Formula	Symmetry	Functional	Cell volume V [Å³]	Number of formula units Z	Volume per atom [Å³]
AgYGaSn	Pmmm	LDA	80.73	1	20.18